First-principles data

Calculations on substitutional hafnium on the aluminum site next to substitutional nitrogen on the oxygen site in α-Al2O3 (R-3c, #167) with HSE06 (remark: shallow levels aren't counted) yield a lowest stable charge of -2 e.
Calculations on substitutional fluorine on the oxygen site next to substitutional silicon on the hafnium site in Hf1 O4 Zr1 (Pc, #7) (an ordered alloy) with HSE06 (remark: some electrons of F_O–Si_Hf(-5) may be the host's own; F_O–Si_Hf(-5) may not be converged; shallow levels aren't counted) yield a lowest stable charge of -5 e.
With HSE06, we obtain for substitutional arsenic on the silicon site next to substitutional phosphorus on the germanium site in zinc-blende SiGe (F-43m, #216) (an ordered alloy) (remark: As_Si–P_Ge can rearrange into a lower defect; shallow levels aren't counted) a lowest stable charge of 0 e.
With HSE06, we obtain for substitutional silicon on the gallium site next to the nitrogen vacancy in wurtzite GaN (P6_3mc, #186) (remark: shallow levels aren't counted) a lowest stable charge of 0 e.
Calculations on Zr on Si's site next to a vacancy of Si in alpha-quartz SiO2 (P3221) with HSE06 (remark: Zr_Si–v_Si(-4) can rearrange into a lower defect; Zr_Si–v_Si(-4) has rearranged away from the named sites; Zr_Si–v_Si(-4) may not be converged; Zr_Si–v_Si can rearrange into a lower defect; shallow levels aren't counted) yield a lowest stable charge of -4 e.
Calculations on F on C's site next to P on C's site in 4H-SiC (P63mc) with HSE06 (remark: shallow levels aren't counted) yield a lowest stable charge of 0 e.
Calculations on substitutional oxygen on the nitrogen site next to antisite silicon on the nitrogen sublattice in beta-Si3N4 with HSE06 (remark: some electrons of O_N–Si_N(-4) may be the host's own; O_N–Si_N(-4) may not be converged; shallow levels aren't counted) yield a lowest stable charge of -4 e.
Calculations on substitutional aluminum on the zinc site next to the zinc vacancy in Ga1 In1 O4 Zn1 (P2/m, #10) (an ordered alloy) with HSE06 (remark: shallow levels aren't counted) yield a lowest stable charge of -1 e.